With r²SCAN+U, we obtain for Nb6V3O11 (R-3m) a volume of the conventional unit cell (hexagonal axes) of 726.0 Å³ and a number of formula units Z of 3.

Calculations on NiTa2Si2 (C2/m, no. 12) with r²SCAN yield a cell volume V of 279.2 Å³ and a number of formula units Z of 4.

Calculations on SnGeSe2 (R-3m, no. 166) with r²SCAN yield a unit-cell volume (hexagonal axes, 12 atoms) of 295.9 Å³.

Calculations on AlZnZr2 (I4/mmm, no. 139) with AM05 yield a cell volume of 145.8 Å³ and a number of formula units Z of 2.

Calculations on Li2MoO4 (lithium molybdate) (R3, no. 146) with PBE yield a cell volume (hexagonal axes) of 379.3 Å³ and a number of atoms in the cell of 21.

With LDA, we obtain for Al7Ni3Pt2Ir2 (P4/mmm, no. 123) a cell volume (14 atoms) of 177.6 Å³.

With PBEsol, we obtain for HfZrN2 (P-6m2, no. 187) a unit-cell volume of 46.40 Å³, a number of formula units Z of 1 and a volume per atom of 11.60 Å³.

With PBEsol, we obtain for CoFe3Mn4V4Ti4 (I4mm, no. 107) a volume of the unit cell of 381.4 Å³ and a number of formula units Z of 2.

With SevenNet-0 (machine-learned potential), we obtain for Na3BS3 (sodium orthothioborate) (C2/c, no. 15) a unit cell volume (28 atoms) of 592.9 Å³ and a volume per atom of 21.17 Å³.

With r²SCAN, we obtain for Ni4MnY (Cmmm, no. 65) a unit cell volume of 167.2 Å³, a number of atoms in the cell of 12 and a volume per atom of 13.93 Å³.

Calculations on Ag5Cu (P4/mmm) with HSE06 yield a volume of the conventional unit cell (6 atoms) of 100.7 Å³ and a volume per atom of 16.79 Å³.

Calculations on IrMo3 (Pm-3n, no. 223) with r²SCAN yield a volume of the unit cell of 122.6 Å³, a number of atoms in the cell of 8 and a volume per atom of 15.33 Å³.